Computed values

At the r2SCAN meta-GGA level, δ′-niobium(III) nitride (+1.6% uniaxial strain along [0001], other dimensions held) shows a resistivity ρ at 300 K of 20.9 uOhm cm. In the lab, unstrained NbN (cubic, Fm-3m) shows a resistivity of 58 μΩ cm.
According to r2SCAN meta-GGA, Ag2 Al3 Pd1 Zr3 (P-62m) has a resistivity ρ at 300 K of 51.5 uOhm cm.
At the r2SCAN meta-GGA level, TiPdAl (P-62m) shows a resistivity ρ at 300 K of 80.2 uOhm cm.
According to GGA-PBEsol, Rh3Sn (Pm-3m) has a resistivity ρ at 300 K of 23.8 uOhm cm.
At the r2SCAN meta-GGA level, IrO2 (P42/mnm) shows a resistivity ρ at 300 K of 8.6 uOhm cm. Measurements on it find a resistivity of 49 μΩ cm (rutile, 300 K).
According to GGA-PBEsol, Co1 Fe1 (Fd-3m) has a resistivity ρ at 300 K of 2.7 uOhm cm. In experiments on Co1 Fe1 (phase not stated), the resistivity is 7 μΩ cm (298 K, V-free equiatomic alloy).
According to r2SCAN meta-GGA, Ir3 Ru1 (Pm-3m) has a resistivity ρ at 300 K of 5.6 uOhm cm.
According to r2SCAN meta-GGA, Pd2 Ta1 (Immm) has a resistivity ρ at 300 K of 16.1 uOhm cm.
According to r2SCAN meta-GGA, In5 Lu1 Ru1 (P4/mmm) has a resistivity ρ at 300 K of 21.1 uOhm cm.
At the r2SCAN meta-GGA level, Au1 In2 Nb1 (P4/mmm) (on the lattice of NbCuIn2) shows a resistivity ρ at 300 K of 9.2 uOhm cm.